compound, space group, system, method, result
TaTlPS5, "C2/m, no. 12", -, r2SCAN+rVV10, Tl-site V_zz -9.77 ×10²¹ V/m²; (V_xx − V_yy)/V_zz at the Tl site 0.07; Ta-site V_zz 26.2 ×10²¹ V/m²; (V_xx − V_yy)/V_zz at the Ta site 0.28; Ta quadrupolar coupling magnitude 2007 MHz; Ta NQR frequency ν_NQR (highest line) 426 MHz
C15 Laves phase V2Ta, -, "Sc atom occupying a Ta lattice site (Sc_Ta), 1 in every 8 substituted", DFT (r2SCAN), substitution energy E_sub 1.72 eV